Computed values

## hexagonal Pd2Ge in P-62m, #189
optB86b-vdW results
magnetic moment: 0.00 μB/atom

## Fe2Pd3Cu in P4/mmm, #123, on the lattice of Fe2Pd3Au
WC results
magnetic moment: 1.15 μB/atom

## Sr7Ni in C2/c
DFT (r2SCAN) results
magnetic moment: 0.06 μB/atom

## Li3NpO4 in Fmmm, #69
PBEsol+U results
magnetic moment: 0.25 μB/atom

## ThMn12-type LaFe12
hybrid DFT (HSE06) results
magnetic moment: 2.51 μB/atom

## UMoB4 in Cmmm, #65
DFT (r2SCAN) results
magnetic moment: 0.00 μB/atom

## Sc2Fe in I4/mmm, #139
DFT (r2SCAN) results
magnetic moment: 0.00 μB/atom

## NaLi2CuF6 in R3, #146
DFT (r2SCAN) results
magnetic moment: 0.20 μB/atom

## MgTaV2O6 in P1, #1
r²SCAN+U results
remark: the magnetic order is undecided
magnetic moment: 0.00 μB/atom

## Sr2Ca6Mn8O21 in P1
r²SCAN+U results
magnetic moment: 0.81 μB/atom

## Sr2Ge3O8 in C2/m, #12
DFT (r2SCAN) results
magnetic moment: 0.00 μB/atom

## BaCoS2O8 in R-3
WC results
magnetic moment: 0.25 μB/atom

## Hg2MnZnS2Se2 in P1
PBEsol+U results
magnetic moment: 0.00 μB/atom

## Pt3Mn4 in R3, #146
DFT (r2SCAN) results
remark: not the ground state
magnetic moment: 2.40 μB/atom

## Cu6SnO8 in Fm-3m, #225
r²SCAN+U results
magnetic moment: 0.00 μB/atom

## Ag3O in P-3m1
DFT (r2SCAN) results
remark: the magnetic order is undecided
magnetic moment: 0.08 μB/atom